DFT results

We ran DFT-PBEsol on C2NTaTi2 (P-3m1) and found that its elastic constant C33 is 548.1 GPa, its elastic constant C44 is 229.6 GPa, its polarization-averaged intraband plasma energy is 6.323 eV, its ωp (basal plane) is 6.447 eV, its Drude plasma energy ħω_p along the c axis is 6.068 eV and its direction-averaged ρλ is 8.470 10⁻¹⁶ Ω m².
When Ag2NaO4Rb2 (Cmcm) is calculated with DFT (r2SCAN), the crystallographic density Dx is 4.42 g/cc, the ΔE vs. competing phases is 17 meV atom⁻¹ and the crystal binding energy relative to isolated atoms is 3.08 eV/atom.
We ran DFT (r2SCAN) on AlV3 (P4/mmm) and found that its maximum local magnetic moment is 1.86 Bohr magnetons, its magnetic polarization J is 0.00 T, its absolute value of the spin polarization at EF is 0.0 % and its energy by which FM order is favored over the best competing order is -179 meV per magnetic atom.
We ran DFT-PBE on Se4SnZr (I-4) and found that its hole effective mass (harmonic mean over directions) is 0.924 m0.
We ran VASP (PBE+U) on the C impurity in a 10 nm Ga21In15N36 layer and found that its defect level above the VBM is 0.6839 eV and its log10 of the SRH recombination lifetime is -4.37 s.
We ran DFT (r2SCAN) on Au4GdLi2 (I4/mmm) and found that its crystallographic density Dx is 12.33 g/cc, its ΔE vs. competing phases is -13 meV atom⁻¹, its crystal binding energy relative to isolated atoms is 3.66 eV/atom and its Fermi-level density of states is 0.39 per eV per atom.
When palladium(II,IV) fluoride (P42nm) is calculated with DFT (r2SCAN), the crystallographic density Dx is 5.00 g/cc, the ΔE vs. competing phases is 35 meV atom⁻¹ and the crystal binding energy relative to isolated atoms is 3.13 eV/atom.
When C2SiZr (P3m1) is calculated with DFT (r2SCAN), the cell parameter a is 3.379 Å, the c-axis lattice parameter is 5.408 Å, the crystallographic density Dx is 4.451 g/cc, the mean nearest-neighbor separation is 1.954 Å, the minimum distance from Si to its nearest neighbors is 1.852 Å and the maximum first-shell Si–neighbour separation r_max is 2.016 Å.